First-principles data

formula	symmetry	method	result
NaVBr6	No. 216	HSEsol	threshold energy for strong absorption (10 per micrometer) 1.596 eV; power reflection coefficient at 589 nm 50.00 %; optical constant n at 589 nm 1.622; extinction coefficient at 589 nm 2.470; optical constant n at 193 nm 1.076; extinction coefficient at 193 nm 0.803
Hg2SiS4	I-42m	r2SCAN+rVV10	CBM effective mass 0.22 m_e